| Formula | Space group | Method | Remark | Result |
|---|---|---|---|---|
| O4RaRbU | No. 107 | r2SCAN+U | - | E above hull 0.0 meV per atom; volumetric mass density 7.55 g/cm^3 |
| Tl3DyAc2Te6 | C2/m | r2SCAN+rVV10 | 4f levels left out | E above hull 26 meV per atom; volumetric mass density 7.31 g/cm^3; formation energy per atom including spin-orbit coupling -1.242 eV atom⁻¹ |
| CdNpO6V | No. 15 | r2SCAN | - | E above hull 77 meV per atom; E_coh 5.56 eV atom⁻¹; volumetric mass density 6.43 g/cm^3; formation energy per atom including spin-orbit coupling -2.545 eV atom⁻¹ |
| C15H18O4S | No. 2 | r2SCAN+rVV10 | - | E above hull 213 meV per atom; E_coh 4.74 eV atom⁻¹; volumetric mass density 1.49 g/cm^3 |
| GaI6Na2Sc | No. 146 | r2SCAN+rVV10 | - | E above hull 64 meV per atom; E_coh 3.00 eV atom⁻¹; volumetric mass density 4.18 g/cm^3; formation energy per atom including spin-orbit coupling -1.166 eV atom⁻¹ |
| Ba2Cu2NbNdO8 | No. 123 | r2SCAN | 4f levels left out | E above hull 0.0 meV per atom; volumetric mass density 6.77 g/cm^3; non-4f contribution to the total magnetic moment 0.00 μB per formula unit |
| At7Sb3Te | No. 156 | r2SCAN+rVV10 | - | E above hull 5 meV per atom; volumetric mass density 7.11 g/cm^3; formation energy per atom including spin-orbit coupling -0.153 eV atom⁻¹ |
| CuGaTe4Zn2 | No. 121 | r2SCAN+rVV10 | - | E above hull 5 meV per atom; E_coh 2.99 eV atom⁻¹; volumetric mass density 5.85 g/cm^3; formation energy per atom including spin-orbit coupling -0.413 eV atom⁻¹ |